Crystal & Space group & Theory & Result \\
\hline
Cd2Zn2S3Te & R3m & PBEsol & volume of the conventional unit cell (hexagonal axes) 572.9 Å³; number of formula units Z 3; volume per atom 23.87 Å³ \\
AgAsSe2 & R-3m & r2SCAN+rVV10 & volume of the conventional unit cell (hexagonal axes, 12 atoms) 253.2 Å³; volume per atom 21.10 Å³ \\
PdSb2 & Pnnm & HSE06 & volume of the conventional unit cell (6 atoms) 141.1 Å³; volume per atom 23.52 Å³ \\
orthorhombic ZrSi$_{2}$O$_{6}$ & C222, no. 21 & PBE & volume of the conventional unit cell 314.0 Å³; number of formula units Z 2; volume per atom 17.44 Å³ \\
elpasolite ScNaCs$_{2}$Br$_{6}$ & - & r2SCAN+rVV10 & volume of the conventional unit cell (Z = 4) 1322 Å³ \\
Ga4As3Sb & Pm & MACE-MPA-0 (machine-learned potential) & volume of the conventional unit cell 201.8 Å³; number of atoms in the cell 8; volume per atom 25.23 Å³ \\
monoclinic YLaRbKTe$_{4}$ & P2/m, no. 10 & HSE06 & volume of the conventional unit cell 308.9 Å³; number of atoms in the cell 8 \\
monoclinic FeNbTa$_{4}$ & C2/m, no. 12 & SevenNet-0 (machine-learned potential) & volume of the conventional unit cell 205.4 Å³; number of atoms in the cell 12; volume per atom 17.11 Å³ \\
NaCrN2 & I-42d & r2SCAN+rVV10 & volume of the conventional unit cell (Z = 4) 207.5 Å³ \\
monoclinic calcium ferrite (CaFe$_{2}$O$_{4}$) & P2$_{1}$, no. 4 & HSE06 & volume of the conventional unit cell (28 atoms) 397.3 Å³ \\
monoclinic SiTeS & P2$_{1}$/c, no. 14 & r2SCAN+rVV10 & volume of the conventional unit cell (Z = 4) 349.7 Å³ \\
tetragonal Pt$_{3}$Li & I4/mmm, no. 139 & r²SCAN & volume of the conventional unit cell 115.0 Å³; number of formula units Z 2; volume per atom 14.37 Å³ \\